DFT results

Sc3CuGe3 in C2/m by r2SCAN -> germanium 4p occupation number per atom 3.3, barycentre of the filled part of the Ge 4p band referenced to the Fermi energy -3.20 eV
Ba-Al-Sn compound Ba3Al2Sn2 in Immm, no. 71 by r2SCAN -> tin 5p occupation number per atom 3.7, barycentre of the filled part of the Sn 5p band referenced to the Fermi energy -1.73 eV
La2Rh2Sb in P4/mbm by r2SCAN -> antimony 5s occupation number per atom 1.5, barycentre of the filled part of the Sb 5s band referenced to the Fermi energy -9.57 eV, antimony 5p occupation number per atom 3.5, barycentre of the filled part of the Sb 5p band referenced to the Fermi energy -3.01 eV
TlPuWO6 (thallium plutonium tungsten oxide) in Imma, no. 74 by r²SCAN+U -> thallium 6s occupation number per atom 1.9, normalized first moment of the occupied Tl 6s projected density of states about the VBM -3.49 eV, thallium 6p occupation number per atom 0.3, normalized first moment of the occupied Tl 6p projected density of states about the VBM -2.73 eV, plutonium 6d occupation number per atom 1.5, normalized first moment of the occupied Pu 6d projected density of states about the VBM -3.51 eV
SeBrCl3 in Cc, no. 9 by r²SCAN+rVV10 -> selenium 4p occupation number per atom 3.0, bromine 4p occupation number per atom 5.1, normalized first moment of the occupied Br 4p projected density of states about the VBM -1.43 eV, chlorine 3p occupation number per atom 5.3, normalized first moment of the occupied Cl 3p projected density of states about the VBM -1.76 eV
Tl8HgO4 (thallium mercury oxide) in C2/m, no. 12 by r²SCAN+rVV10 -> thallium 6s occupation number per atom 1.6, barycentre of the filled part of the Tl 6s band referenced to the Fermi energy -4.77 eV, thallium 6p occupation number per atom 1.0, barycentre of the filled part of the Tl 6p band referenced to the Fermi energy -3.56 eV, mercury 5d occupation number per atom 9.9, barycentre of the filled part of the Hg 5d band referenced to the Fermi energy -6.57 eV
Sc-Pt-Au compound Sc5Pt2Au in Pbam, no. 55 by r2SCAN -> scandium 3d occupation number per atom 1.8, barycentre of the filled part of the Sc 3d band referenced to the Fermi energy -2.07 eV, platinum 5d occupation number per atom 9.0, barycentre of the filled part of the Pt 5d band referenced to the Fermi energy -3.65 eV, gold 5d occupation number per atom 9.5, barycentre of the filled part of the Au 5d band referenced to the Fermi energy -5.81 eV
Ca2HgUS6 (calcium mercury uranium sulfide) in R3, no. 146 by r²SCAN+rVV10 -> mercury 5d occupation number per atom 9.9, normalized first moment of the occupied Hg 5d projected density of states about the VBM -6.08 eV, uranium 6d occupation number per atom 2.9, uranium 5f occupation number per atom 2.7, normalized first moment of the occupied U 5f projected density of states about the VBM -0.92 eV, sulfur 3p occupation number per atom 4.7
Tl3Cu2SnBr9 (thallium copper tin bromide) in P-3m1, no. 164 by r²SCAN+rVV10 -> thallium 6s occupation number per atom 2.0, barycentre of the filled part of the Tl 6s band referenced to the Fermi energy -4.69 eV, thallium 6p occupation number per atom 0.7, copper 3d occupation number per atom 9.7, barycentre of the filled part of the Cu 3d band referenced to the Fermi energy -1.78 eV, tin 5s occupation number per atom 1.5
Li4SnP6O18 in P1, no. 1 by r2SCAN -> oxygen 2p occupation number per atom 5.0, normalized first moment of the occupied O 2p projected density of states about the VBM -3.77 eV
Ba3SrCa2S6 (barium strontium calcium sulfide) in C2/m, no. 12 by r²SCAN+rVV10 -> barium 5p occupation number per atom 6.0, normalized first moment of the occupied Ba 5p projected density of states about the VBM -11.63 eV, sulfur 3p occupation number per atom 5.5, normalized first moment of the occupied S 3p projected density of states about the VBM -1.04 eV
Ac3Al4Si6 (actinium aluminum silicide) in P-3m1, no. 164 by r2SCAN -> silicon 3p occupation number per atom 3.0, barycentre of the filled part of the Si 3p band referenced to the Fermi energy -3.41 eV